Simulation summary

| compound | symmetry | theory | remark | result |
|---|---|---|---|---|
| Mg3TiB8 | P6/mmm | PET-OMAD-S (machine-learned potential) | - | volume of the conventional unit cell 109.9 Å³; number of atoms in the cell 12; volume per atom 9.158 Å³ |
| Cs2NaAlP2 (cesium sodium aluminum phosphide) | Ibam | vdW-DF3-opt2 | - | volume of the conventional unit cell (Z = 4) 677.3 Å³ |
| SnPI | Cm | PBEsol | - | volume of the conventional unit cell (24 atoms) 726.9 Å³ |
| Ba2MnH7 | Imm2 | r²SCAN | - | volume of the conventional unit cell 264.0 Å³; number of formula units Z 2 |
| hcp Ru | P63/mmc | PBEsol | - | volume of the conventional unit cell (2 atoms) 26.63 Å³ |
| ZrSi3O8 | C2/m | r²SCAN | - | volume of the conventional unit cell (24 atoms) 214.5 Å³; volume per atom 8.936 Å³ |
| AgAuTe4 | P2/c | PBE0 | - | volume of the conventional unit cell 355.9 Å³; number of atoms in the cell 12 |
| Na4C4PN3 | Fmm2 | HSE06 | - | volume of the conventional unit cell 886.0 Å³; number of atoms in the cell 48; volume per atom 18.46 Å³ |
| In4N3P | Cm | HSE06 | - | volume of the conventional unit cell (Z = 2) 283.3 Å³ |
| Ba-Ni-Ga compound BaNi2Ga2 | I4/mmm | r2SCAN+rVV10 | - | volume of the conventional unit cell 188.8 Å³; number of formula units Z 2 |
| Ta2Co3Si (tantalum cobalt silicide) | P63/mmc | r²SCAN | - | volume of the conventional unit cell 149.9 Å³; number of formula units Z 2; volume per atom 12.49 Å³ |
| TiCoAl | P63/mmc | EAM (force field) | doubtful: it relaxed to a cell whose proportions differ from the given one's by over 8% | volume of the conventional unit cell (Z = 4) 183.1 Å³; volume per atom 15.26 Å³ |
| V2InN | R-3m | rVV10 | - | volume of the conventional unit cell (hexagonal axes, Z = 3) 163.7 Å³ |
| MoGeC2 | P3m1 | PBEsol | - | volume of the conventional unit cell 98.07 Å³; number of formula units Z 2 |
| LiI (lithium iodide) | P63/mmc | r2SCAN+D3(BJ)-ATM | - | volume of the conventional unit cell (Z = 2) 125.2 Å³ |
| Mg-Rh-Ir compound Mg4Rh3Ir | R-3m | r²SCAN | - | volume of the conventional unit cell (hexagonal axes, 24 atoms) 354.3 Å³ |
| W-Ti compound W5Ti3 | R32 | PET-OMat-S (machine-learned potential) | - | volume of the conventional unit cell (hexagonal axes) 392.8 Å³; number of formula units Z 3 |
| KLaTl2I6 (potassium lanthanum thallium iodide) | R3 | SevenNet-0 (machine-learned potential) | - | volume of the conventional unit cell (hexagonal axes) 1526 Å³; number of formula units Z 3 |
| Cu3SeI | P1 | r2SCAN+rVV10 | - | volume of the conventional unit cell 102.3 Å³; number of atoms in the cell 5 |
| SrBi2O(BO3)2 | P63/m | r2SCAN+rVV10 | - | volume of the conventional unit cell 920.2 Å³; number of formula units Z 6 |
| Ba2HfSe4 (barium hafnium selenide) | P21/m | r²SCAN | - | volume of the conventional unit cell 473.4 Å³; number of atoms in the cell 14 |
| NiN (nickel nitride) | F-43m | PBE | - | volume of the conventional unit cell 80.53 Å³; number of formula units Z 4 |
| Sc4In2O (scandium indium oxide) | I4/mmm | r²SCAN | - | volume of the conventional unit cell 286.4 Å³; number of atoms in the cell 14 |
| Ba2La2NiTe2O12 | R-3 | r2SCAN+U | - | volume of the conventional unit cell (hexagonal axes, Z = 3) 779.8 Å³ |
| CeMg2Si2-type BaPd2As2 | - | r²SCAN | - | volume of the conventional unit cell 111.5 Å³; number of formula units Z 1 |
| rock-salt CoO | - | r²SCAN | - | volume of the conventional unit cell 75.68 Å³; number of formula units Z 4; volume per atom 9.460 Å³ |
| MoAlN2 (molybdenum aluminum nitride) | P3m1 | PBEsol | - | volume of the conventional unit cell (Z = 1) 44.18 Å³ |
| Fe-Co compound Fe3Co | P4/mmm | PET-OMat-S (machine-learned potential) | - | volume of the conventional unit cell (Z = 1) 45.99 Å³ |
| C-type VP3O9 | Cc | r2SCAN+U | - | volume of the conventional unit cell (Z = 12) 1916 Å³; volume per atom 12.28 Å³ |
| rhombohedral Bi | R-3m | revPBE | - | volume of the conventional unit cell (hexagonal axes) 230.4 Å³; number of atoms in the cell 6; volume per atom 38.40 Å³ |
| Nd2CoC (neodymium cobalt carbide) | Immm | r²SCAN | - | volume of the conventional unit cell (Z = 2) 183.8 Å³ |
| SrLi3AuSb2 (strontium lithium gold antimonide) | R3m | PBEsol | - | volume of the conventional unit cell (hexagonal axes, Z = 3) 455.7 Å³; volume per atom 21.70 Å³ |